compound; space group; system; functional; remark; heat of formation [eV atom⁻¹]; experiment
YbCuGe; P63/mmc, #194; -; DFT (r2SCAN); -; -0.61; -
Ta7Nb; I4/mmm, #139; -; DFT (r2SCAN); -; 0.00; -
RbCoH3; P63/mmc, #194; -; DFT (r2SCAN); -; -0.22; -
Y5Mg4Ru; P4/mmm, #123; -; DFT (r2SCAN); -; -0.16; -
V6CrAl2; P-3m1; -; DFT (r2SCAN); -; -0.09; -
Nb2MoAl7Co; Cm, #8; -; vdW-DF-C09; doubtful: it includes the strain energy of another functional's geometry; -0.26; -
Tl2SrP2O6; C2/m, #12; -; DFT (r2SCAN); -; -2.24; -
In2Al2P3Sb; R3m, #160; -; DFT (PBEsol); -; -0.23; -
Ga16Al16As31N; Fmm2, #42; -; r2SCANh; -; -0.56; -
NaSnP; P63mc, #186; -; r2SCAN+rVV10; -; -0.39; -
Rb2AgPuBr6; P21/c; -; r2SCAN+U; -; -1.72; -
Nd2MoO4(SeO3)2; P-1, #2; -; DFT (r2SCAN); -; -2.28; -
Mn3CrCoGe3; P6322, #182; -; DFT (PBEsol); -; -0.09; -
MnI2·2H2O; C2/m, #12; -; DFT (r2SCAN); -; -0.98; MnI2(H2O)2 (phase not stated): formation enthalpy -194.5 kcal/mol (298 K)
Mg4PdPtCu6; R-3m, #166; 2 + 2 superlattice; MACE-MPA-0 (machine-learned potential); -; -0.32; -
InAl2N2As; P3m1, #156; -; PET-OMAD-S (machine-learned potential); -; -0.75; -